First-principles data

GGA-PBEsol run on Fe₁₃Si₂ (No. 12) finished: minimum nearest-neighbour distance = 2.382 Å
r²SCAN run on BaPtAuBi₂ (No. 11) finished: minimum nearest-neighbour distance = 2.736 Å
r²SCAN run on Ba₂Ir₃O₈ (No. 12) finished: minimum nearest-neighbour distance = 1.986 Å
r²SCAN run on Zr₂CoGe₂ (No. 12) finished: minimum nearest-neighbour distance = 2.299 Å